DFT results

When the (100) surface of monoclinic CuGeSiP3 [Cm, no. 8] (outermost layer GeP, subsurface CuP and, on the other side, outermost layer SiP, subsurface CuP) is calculated with DFT-r2SCAN, the average surface energy of the two slab faces is 1.03 J/m2 and the average isotropic surface stress (positive = tensile) is 2.5 N/m.

When monoclinic Ag2VPO6 [C2/m, no. 12] is calculated with RS-DDH, the theoretical band gap is 3.8 eV.

When hexagonal HfBe2 [P6/mmm, no. 191] is calculated with DFT-r2SCAN, the Hf 5d contribution to N(EF) in states per eV per Hf atom is 0.85.

We ran DFT-HSE06 on orthorhombic Rb2NaAgSe2 [Ibam, no. 72] and found that its theoretical minimum direct energy gap is 2.18 eV and its theoretical fundamental gap including spin–orbit effects is 2.08 eV.

When Yb2Co2SiC [Immm] is calculated with DFT-r2SCAN, the average volume per atom is 16 A^3/atom.

We ran DFT-r2SCAN on orthorhombic Mg2NbN3 [Cmcm, no. 63] (spin-paired calculation) and found that its average volume per atom is 12 A^3/atom.

When Sr2RhAs [Amm2] is calculated with DFT-HSE06, the theoretical band gap is 0.0 eV.

We ran DFT-r2SCAN on Ga-site Si neighboring Ga-site Si (SiGa–SiGa) in monoclinic gallium oxide and found that its lowest energy found relative to the nearest-neighbour configuration for defects 4.34 Å apart in charge state +2 is -0.10 eV.